Calculated properties

silver cyanide (space group P6mm) was studied in PBEsol+D3(BJ) (remark: doubtful: it relaxed to a cell whose proportions differ from the given one's by over 8%), where its unit cell volume equals 46.27 Å³ and its number of formula units Z equals 1.
GaB3P4 (space group P-43m) was studied in PET-MAD-S 1.6 (machine-learned potential), where its unit cell volume equals 108.7 Å³, its number of formula units Z equals 1 and its volume per atom equals 13.59 Å³.